hexagonal BaHOBr (space group P63mc, hexagonal), on the lattice of SrHOBr by MGGAC (remark: doubtful) -> hole conductivity effective mass (directional harmonic mean) 3.312 m₀
monoclinic Zn3HgSSe3 (space group Cm, monoclinic) by LDA -> hole conductivity effective mass (directional harmonic mean) 0.178 m₀